Crystal & Symmetry & Method & Result \\
\hline
Al$_{8}$Fe$_{4}$Mg & I4/mmm & r2SCAN & cohesive energy 4.00 eV/atom; states at Fermi level 0.42 per eV per atom; unenhanced Sommerfeld coefficient 13.0 mJ/(mol K²); density 4.13 g/cm³ \\
Mn$_{3}$GeC & Pm$\bar{3}$m & r2SCAN & cohesive energy 4.33 eV/atom; states at Fermi level 0.67 per eV per atom; unenhanced Sommerfeld coefficient 7.85 mJ/(mol K²); density 6.48 g/cm³ \\
In$_{13}$Mg$_{3}$ & Amm2 & r2SCAN & cohesive energy 2.31 eV/atom; states at Fermi level 0.39 per eV per atom; unenhanced Sommerfeld coefficient 14.6 mJ/(mol K²); density 6.52 g/cm³ \\
In6Sn5 & C2/m & r2SCAN & cohesive energy 2.72 eV/atom; states at Fermi level 0.45 per eV per atom; unenhanced Sommerfeld coefficient 11.7 mJ/(mol K²); density 7.02 g/cm³; formation energy with spin-orbit coupling 0.073 eV/atom \\
Mn$_{5}$WTi$_{4}$ & P4/mmm & r2SCAN & cohesive energy 4.37 eV/atom; states at Fermi level 0.60 per eV per atom; unenhanced Sommerfeld coefficient 14.2 mJ/(mol K²); density 8.06 g/cm³; formation energy with spin-orbit coupling -0.088 eV/atom \\
Ru$_{3}$V$_{2}$Nb & Pmma & r2SCAN & cohesive energy 6.05 eV/atom; states at Fermi level 0.41 per eV per atom; unenhanced Sommerfeld coefficient 5.76 mJ/(mol K²); density 9.62 g/cm³ \\
IrCo$_{5}$ & C2/m & r2SCAN & cohesive energy 5.11 eV/atom; states at Fermi level 0.72 per eV per atom; unenhanced Sommerfeld coefficient 10.14 mJ/(mol K²); density 11.57 g/cm³; formation energy with spin-orbit coupling 0.017 eV/atom \\
AlMn$_{3}$Zr$_{2}$ & P6$_{3}$/mmc & r2SCAN & cohesive energy 4.40 eV/atom; states at Fermi level 0.72 per eV per atom; unenhanced Sommerfeld coefficient 10.14 mJ/(mol K²); density 6.13 g/cm³ \\